First-principles data

I3InK2 in Immm by r2SCAN+rVV10 → average QTAIM charge of K 0.82 e, average QTAIM charge of In 0.63 e, average QTAIM charge of I -0.76 e
BaIr2As2 in C2/c by r2SCAN meta-GGA → average QTAIM charge of Ba 1.36 e, average QTAIM charge of Ir -0.62 e, average QTAIM charge of As -0.06 e
AgAu4Zn10 in R-3m by r2SCAN meta-GGA → average QTAIM charge of Ag -0.50 e, average QTAIM charge of Au -0.95 e, average QTAIM charge of Zn 0.43 e
I6In2NaSc in R3 by r2SCAN+rVV10 → average QTAIM charge of Na 0.86 e, average QTAIM charge of Sc 1.80 e, average QTAIM charge of In 0.67 e, average QTAIM charge of I -0.67 e
BaPd2SbSn in P4/nmm by r2SCAN meta-GGA → average QTAIM charge of Ba 1.28 e, average QTAIM charge of Pd -0.68 e, average QTAIM charge of Sn 0.19 e, average QTAIM charge of Sb -0.11 e
Ca2MgO6Pu in P2_1/c by r2SCAN+U → average QTAIM charge of Ca 1.60 e, average QTAIM charge of Mg 1.76 e, average QTAIM charge of Pu 2.62 e, average QTAIM charge of O -1.26 e
Au2RhTa in I-4m2 by r2SCAN meta-GGA → average QTAIM charge of Ta 1.63 e, average QTAIM charge of Rh -0.38 e, average QTAIM charge of Au -0.62 e
Hf4MnRu5 in P4/mmm by r2SCAN meta-GGA → average QTAIM charge of Hf 1.58 e, average QTAIM charge of Mn 0.66 e, average QTAIM charge of Ru -1.39 e
CeClO in P4/nmm by r2SCAN+U → average QTAIM charge of Ce 2.12 e, average QTAIM charge of O -1.33 e, average QTAIM charge of Cl -0.79 e
InSbSn in Cm by r2SCAN+rVV10 → average QTAIM charge of In 0.29 e, average QTAIM charge of Sn 0.11 e, average QTAIM charge of Sb -0.40 e
AlMn2Ru in F-43m by r2SCAN meta-GGA → average QTAIM charge of Mn 0.32 e, average QTAIM charge of Ru -2.12 e, average QTAIM charge of Al 1.48 e
La5Pd6 in Cmmm by r2SCAN meta-GGA → average QTAIM charge of La 1.43 e, average QTAIM charge of Pd -1.19 e